compound & symmetry & case & functional & remark & result \\
\hline
rhombohedral Sb$_2$Te$_3$ & - & V$_\text{Te}$, 6c site (0, 0, 0.21) & r2SCAN+rVV10 with HSE06 band edges & further charges may be stable & transition level above valence band (+2/0) 0.10 eV; transition level below conduction band (+2/0) 0.33 eV \\
ordered Ge$_{0.75}$Si$_{0.25}$O$_2$ & P3$_2$21, trigonal & Sb$_\text{Ge}$, on the 3a site at (0.27, 0, 2/3) & HSE06 & - & transition level above valence band (+1/0) 3.80 eV; transition level below conduction band (+1/0) 2.15 eV; transition level above valence band (0/-1) 3.97 eV; transition level below conduction band (0/-1) 1.97 eV \\
As4 Cd1 In4 S1 & R3m, rhombohedral & C$_\text{As}$, position 3a, x/a = 0, y/b = 0, z/c = 0.75 & DD-RSH-CAM & - & transition level above valence band (0/-1) 0.04 eV; transition level below conduction band (0/-1) 0.52 eV \\
double perovskite Ba2MgWO6 & Fm-3m & O vacancy & r2SCAN with HSE06 band edges & further charges may be stable & transition level above valence band (+2/+1) 3.18 eV; transition level below conduction band (+2/+1) 1.14 eV; transition level above valence band (+1/0) 4.00 eV \\
PNF2 & Cmc21 & interstitial H & HSE06 & - & transition level above valence band (+1/-1) 4.11 eV; transition level below conduction band (+1/-1) 3.55 eV \\
Bi3 Ca5 F1 & I4/mcm, tetragonal & Bi$_\text{i}$ & r2SCAN+rVV10 with HSE06 band edges & further charges may be stable & transition level above valence band (0/-1) 0.01 eV; transition level below conduction band (0/-1) 0.42 eV \\
N3 Sc1 W1 & R3c, rhombohedral & Sc$_\text{W}$ & r2SCAN with HSE06 band edges & - & transition level above valence band (+3/-3) 1.21 eV; transition level below conduction band (+3/-3) 1.23 eV \\
zircon-type YVO$_4$ & - & Si$_\text{V}$ & r2SCAN with HSE06 band edges & further charges may be stable & transition level above valence band (0/-1) 1.55 eV; transition level below conduction band (0/-1) 2.94 eV \\
anatase TiO2 & I41/amd & Ce on Ti's site & r2SCAN with HSE06 band edges & - & transition level above valence band (+1/0) 0.74 eV; transition level below conduction band (+1/0) 2.89 eV \\
Pa1 Rb1 S3 & Pm$\bar{3}$m, cubic & Pa$_\text{i}$ & r2SCAN+rVV10 with HSE06 band edges & further charges may be stable & transition level above valence band (+5/+4) 0.01 eV; transition level below conduction band (+5/+4) 2.11 eV; transition level above valence band (+4/+3) 0.93 eV; transition level below conduction band (+4/+3) 1.19 eV; transition level above valence band (+3/+2) 1.19 eV; transition level below conduction band (+3/+2) 0.94 eV \\
Ga4AsP3 & P-43m & C on As's site & HSE06 & - & transition level above valence band (0/-1) 0.05 eV; transition level below conduction band (0/-1) 1.89 eV \\
Cs3 O8 P2 Y1 & P2$_1$, monoclinic & H$_\text{i}$ & DD-RSH-CAM & - & transition level above valence band (+1/-1) 6.11 eV; transition level below conduction band (+1/-1) 2.71 eV \\
Ag1 Ga1 Se4 Zn2 & I$\bar{4}$2m, tetragonal & Zn$_\text{Ag}$ & HSE06 & - & transition level above valence band (+1/0) 1.82 eV; transition level below conduction band (+1/0) 0.02 eV \\
MgAl2S4 & R-3m & S on Al's site & HSE06 & - & transition level above valence band (+1/0) 0.12 eV; transition level below conduction band (+1/0) 2.86 eV; transition level above valence band (0/-1) 0.87 eV; transition level below conduction band (0/-1) 2.11 eV; transition level above valence band (-1/-2) 2.10 eV; transition level below conduction band (-1/-2) 0.89 eV \\
K2SrP4O12 & I-4 & Sr on K's site & HSE06 & - & transition level above valence band (+1/-1) 5.77 eV; transition level below conduction band (+1/-1) 1.88 eV \\
9R-BaSiO$_3$ & - & V$_\text{Si}$, 6c site (0, 0, 0.38) & HSE06 & further charges may be stable & transition level above valence band (+2/0) 0.32 eV; transition level below conduction band (+2/0) 4.99 eV; transition level below conduction band (0/-2) 4.47 eV \\
ScAlCO & P63mc & Al vacancy & r2SCAN with HSE06 band edges & further charges may be stable & transition level above valence band (+3/-1) 0.97 eV; transition level below conduction band (+3/-1) 1.20 eV; transition level above valence band (-2/-3) 1.51 eV; transition level below conduction band (-2/-3) 0.67 eV \\
SrSnO3 & Cmcm & Ni on Sn's site & HSE06 & - & transition level above valence band (0/-1) 1.58 eV; transition level below conduction band (0/-1) 2.54 eV; transition level above valence band (-1/-2) 2.08 eV; transition level below conduction band (-1/-2) 2.05 eV \\
2H-InAs & - & C$_\text{As}$ & r2SCAN+rVV10 with HSE06 band edges & - & transition level above valence band (0/-1) 0.04 eV; transition level below conduction band (0/-1) 0.43 eV \\
4M-YSeF & - & V$_\text{Se}$, 2e site (0.16, 0.25, 0.99) & DD-RSH-CAM & further charges may be stable & transition level above valence band (+2/+1) 2.80 eV; transition level below conduction band (+2/+1) 0.90 eV; transition level above valence band (+1/0) 3.22 eV; transition level below conduction band (+1/0) 0.49 eV \\
ordered Hf$_{0.75}$Zr$_{0.25}$O$_2$ & P1, triclinic & V$_\text{O}$, position 1a, x/a = 0.34, y/b = 0.64, z/c = 0.6 & DD-RSH-CAM & - & transition level above valence band (+2/+1) 4.24 eV; transition level below conduction band (+2/+1) 2.54 eV; transition level above valence band (+1/0) 4.77 eV; transition level below conduction band (+1/0) 2.01 eV \\
ordered Ba$_{0.5}$Ca$_{0.5}$O & Pnma, orthorhombic & Mn$_\text{Ca}$ & HSE06 & - & transition level above valence band (+3/+2) 0.21 eV; transition level below conduction band (+3/+2) 4.06 eV; transition level above valence band (+2/+1) 0.84 eV; transition level below conduction band (+2/+1) 3.43 eV; transition level above valence band (+1/0) 1.93 eV; transition level below conduction band (+1/0) 2.33 eV \\
As1 Cd2 Na3 O6 & C2/m, monoclinic & V$_\text{As}$ & DD-RSH-CAM & further charges may be stable & transition level above valence band (-2/-4) 3.46 eV; transition level below conduction band (-2/-4) 1.11 eV; transition level above valence band (-4/-5) 4.53 eV; transition level below conduction band (-4/-5) 0.04 eV \\
wurtzite-stannite Cu$_2$CdGeS$_4$ & - & Cd$_\text{Cu}$ & r2SCAN with HSE06 band edges & further charges may be stable & transition level above valence band (+1/0) 1.65 eV; transition level below conduction band (+1/0) 0.02 eV \\
Al4SnSe7 & Pc & interstitial Se & r2SCAN+rVV10 with HSE06 band edges & - & transition level above valence band (+2/0) 0.66 eV; transition level below conduction band (+2/0) 2.55 eV; transition level above valence band (-1/-2) 2.20 eV; transition level below conduction band (-1/-2) 1.01 eV \\
ordered CuGa$_{0.5}$Al$_{0.5}$SeS & C2, monoclinic & V$_\text{Se}$ & HSE06 & - & transition level above valence band (+2/0) 0.34 eV; transition level below conduction band (+2/0) 1.83 eV; transition level above valence band (0/-1) 1.61 eV; transition level below conduction band (0/-1) 0.56 eV; transition level above valence band (-1/-2) 1.83 eV; transition level below conduction band (-1/-2) 0.34 eV \\
monoclinic ZrO$_2$ & - & C$_\text{O}$–Sr$_\text{Zr}$ pair & r²SCAN & C_O–Sr_Zr(+4) is lower with its parts further apart; the host may rearrange around C_O–Sr_Zr(+4); C_O–Sr_Zr(+4) may not be converged & transition level above valence band (+4/+2) 1.87 eV \\
melt-quenched amorphous indium-oxygen (40 at.% In and 60 at.% O) & - & V$_\text{O}$, site average & r²SCAN & the same calculation in HSE06 failed its lab check; a learned potential made the glass & transition level above valence band (+2/0) 1.93 eV \\
AgIn5S8 & F-43m & In on Ag's site & HSE06 & further charges may be stable & transition level above valence band (+2/+1) 0.90 eV; transition level below conduction band (+2/+1) 0.05 eV; transition level above valence band (+1/0) 0.94 eV; transition level below conduction band (+1/0) 0.01 eV \\
B4 Ba2 Se13 & P2$_1$/c, monoclinic & H$_\text{i}$ & HSE06 & - & transition level above valence band (+1/-1) 0.88 eV; transition level below conduction band (+1/-1) 1.37 eV \\
triclinic La$_2$W$_2$O$_9$ & - & F$_\text{O}$, 2i site at (0.23, 0.82, 0.09) & HSE06 & further charges may be stable & transition level above valence band (+1/0) 3.86 eV; transition level below conduction band (+1/0) 0.62 eV \\
cubic diamond (C) & - & Ge$_\text{C}$–P$_\text{C}$ pair & HSE06 & at or just beyond a band edge in HSE06 & transition level above valence band (0/-1) 5.34 eV; transition level below conduction band (0/-1) -0.03 eV \\